First-principles data

sodium tetrachloromercurate (space group Cmmm)
functional: r2SCAN+rVV10 shifted to the HSE06 gap
direct absorption edge (α = 1 μm⁻¹): 4.52 eV
theoretical absorption onset relative to the band gap: 0.78 eV
direct absorption edge (α = 10 μm⁻¹): 4.85 eV
absorption coefficient at 589 nm from direct transitions: 0.00 per μm
ideal solar cell efficiency for a 0.5 μm thick absorber with direct absorption only: 0.0 %

CsVOBr2Cl2 (space group C2)
functional: HSE06 hybrid DFT
theoretical Eg: 2.34 eV

Hg4C4PN7 (space group P1)
functional: HSE06 hybrid DFT
harmonic average of the effective mass of holes over crystal directions: 0.975 m_0

Ta-Nb-In compound TaNb2In (space group P4/mmm)
functional: r2SCAN meta-GGA
size of the Nb NMR quadrupolar coupling CQ: 11.6 MHz
highest-frequency Nb NQR line: 1.93 MHz
electric field gradient Vzz at In: -4.53 ×10²¹ V/m²
EFG asymmetry parameter η at the In site: 0.00
size of the In NMR quadrupolar coupling CQ: 84.5 MHz
highest-frequency In NQR line: 14.1 MHz

magnesium niobate (space group P2_1/c), 600 K
functional: r2SCAN meta-GGA
lattice thermal conductivity κL: 2.7 W/(m·K)
isotopically pure lattice thermal conductivity: 2.7 W/(m·K)
polycrystalline lattice thermal conductivity (100 nm grain size): 2.4 W/(m·K)
lattice thermal diffusivity: 0.86 mm²/s
constant-volume volumetric heat capacity ρc_v: 3.17 MJ/(m³ K)
heat-capacity-weighted phonon–phonon linewidth in per cent of frequency: 5.8

YSb3Te6 (space group P2_1/m)
functional: r2SCAN meta-GGA
net spin moment: 0.00 μB/atom

C17H12Cl2FeO (space group P-1)
functional: r2SCAN+rVV10
distance between the nearest hydrogen and carbon atoms: 1.08 angstrom
distance between the nearest carbon and oxygen atoms: 1.23 angstrom
closest C–C contact distance: 1.38 angstrom
distance between the nearest carbon and chlorine atoms: 1.72 angstrom
distance between the nearest iron and carbon atoms: 2.02 angstrom

BaSrTi2N4 (barium strontium titanium nitride) (space group P4mm)
functional: HSE06 + spin-orbit coupling
undoped a-axis Seebeck coefficient at 900 K: -500 uV/K

AlSc4Zr (space group P4/mmm)
functional: r2SCAN meta-GGA
density: 3.624 g/cm^3
average nearest-neighbor distance ⟨dNN⟩: 3.076 angstrom
a-axis length: 3.218 angstrom
lattice parameter c: 13.19 angstrom
average nearest-neighbor distance at the 12-coordinate Al site: 3.038 angstrom

GaAl3BP5 (space group R3m)
functional: HSE06 hybrid DFT
mean atomic volume: 18.7 Å3/atom

WMo2CrC4 (space group Cm)
functional: SCAN
remark: doubtful: it includes the strain energy of another functional's geometry
formation energy from the elements: -0.06 eV/atom

Ti4ZnAl4 (space group I4/mmm)
functional: r2SCAN meta-GGA
average Bader volume of Ti: 13.5 Å^3
average Bader volume of Zn: 19.0 Å^3
average Bader volume of Al: 17.4 Å^3

KAgPuTeSe2 (space group P2_1/m)
functional: HSE06 hybrid DFT
theoretical Eg: 0.00 eV

PrMnO4 (praseodymium manganese oxide) (space group I4_1/amd)
functional: the RPA on the spins' coupling (on r2SCAN+U's orbitals)
RPA ferromagnetic stabilization energy: -10 meV per magnetic atom

Ba2YbSeO6 (space group Fm-3m)
functional: r2SCAN meta-GGA
number of 5p electrons per barium atom in filled states: 5.9
barycentre of the filled part of the Ba 5p band referenced to the valence band edge Ev: -12.19 eV
number of 5d electrons per ytterbium atom in filled states: 1.2
barycentre of the filled part of the Yb 5d band referenced to the valence band edge Ev: -3.97 eV
number of 4f electrons per ytterbium atom in filled states: 13.2
barycentre of the filled part of the Yb 4f band referenced to the valence band edge Ev: -1.59 eV

amorphous Ge34Se66
functional: r2SCAN with HSE06's shift
remark: a learned potential made the glass; this method failed a lab check: Tauc gap, between like materials
theoretical Tauc gap: 1.406 eV

low quartz (silica), point defect Al_Si
functional: DD-RSH-CAM
remark: further charges may be stable
ZPL position for electron capture by a center of charge 0: 7.36 eV
reorganization energy for electron capture by the q = 0 defect: 1.91 eV
average phonon energy ⟨ħω⟩ for electron trapping at a defect of charge 0: 91 meV
lower-bound Huang-Rhys factor for capture of an electron by the defect with charge 0: 20.9
classical CC-diagram barrier to nonradiative electron trapping by a defect of charge 0: 3.89 eV
luminescence band maximum for radiative capture of an electron by the defect with charge 0: 5.45 eV

Ag-Li compound Ag5Li4 (space group I4/mmm)
functional: PET-OMat-S (machine-learned potential)
second-order elastic constant C11: 29.92 GPa
second-order elastic constant C12: 40.47 GPa
second-order elastic constant C13: 26.18 GPa
second-order elastic constant C33: 37.93 GPa
second-order elastic constant C44: 18.58 GPa

NaLaMgWO6 (space group C2/m)
functional: HSE06 hybrid DFT
theoretical Eg: 4.62 eV

arsenic monosulfide (space group Pbcn), point defect H_i, under the most favorable growth conditions for the defect
functional: r2SCAN+rVV10 with HSE06 band edges
defect formation enthalpy with the Fermi energy at midgap: 1.27 eV

Al4SbAs3(210) slab (space group P-43m), top layer Al, then 2 As, from the bulk band edges
functional: r2SCAN+rVV10
surface IP: 5.28 eV

Na2LiVO4 (space group Pmn21)
functional: r2SCAN meta-GGA
energy separation between the two highest valence bands: 0.00 eV

CaRh2B2 (calcium rhodium boride) (space group Fddd)
functional: r2SCAN meta-GGA
a-axis plasma energy: 2.6 eV
b-axis plasma energy: 2.6 eV
plasma energy along the c axis: 1.9 eV

film of Ta2Se (001) on TiSi2 (001) (Fddd)
functional: r2SCAN+rVV10
interface separation energy: 0.72 J m⁻²
shortest interfacial contact distance: 2.83 angstrom
contact potential Vc: 0.20 eV